Ta2Ir2GaSb in I-42d
functional: r2SCAN
electron mass (in the ab plane): 0.29 m_e
electron mass (along c): 0.63 m_e

Ag2Sb2S5 in P-1
functional: r2SCAN
electron mass (at 7° from [111]): 0.088 m_e
electron mass (at 7° from a): 0.41 m_e
electron mass (at 13° from [01−1]): 1.5 m_e

Cs4MnS4 in P42/nmc
functional: r²SCAN+rVV10
electron mass (in the ab plane): 5.3 m_e
electron mass (along c): 7.1 m_e

K3YAs2O6 in P-3m1
functional: r2SCAN
electron mass (in the ab plane): 1.3 m_e
electron mass (along c): 1.2 m_e

MnCrTeO6 in C2/c
functional: r²SCAN+U
electron mass (at 15° from the normal to the ab plane): 1.2 m_e
electron mass (at 15° from a): 1.4 m_e
electron mass (along b): 12 m_e

MnSnS4 in P2/m
functional: r²SCAN+rVV10
electron mass (at 13° from a): 0.42 m_e
electron mass (along b): 0.79 m_e
electron mass (at 13° from the normal to the ab plane): 1.7 m_e

K3MgIn3Cl8 in R-3m
functional: r²SCAN+rVV10
electron mass (in the ab plane): 2.3 m_e
electron mass (along c): 1.2 m_e

YCmS3 in Cmcm
functional: r2SCAN
electron mass (along a): 0.43 m_e
electron mass (along b): 0.78 m_e
electron mass (along c): 0.79 m_e

MgSb2S4 in C2/m
functional: r²SCAN+rVV10
electron mass (along b): 0.20 m_e
electron mass (at 20° from c): 0.48 m_e
electron mass (at 20° from the normal to the bc plane): 0.93 m_e

CaTc2O8 in P-3m1
functional: r²SCAN+rVV10
electron mass (in the ab plane): 2.0 m_e
electron mass (along c): 2.2 m_e

C4H6N4O in P21/c
functional: r²SCAN+rVV10
electron mass (along b): 5.3 m_e
electron mass (at 7° from [10−1]): 5.6 m_e
electron mass (at 10° from [101]): 11 m_e

BaCdIn2Cl6 in R-3
functional: r²SCAN+rVV10
electron mass (in the ab plane): 0.90 m_e
electron mass (along c): 0.62 m_e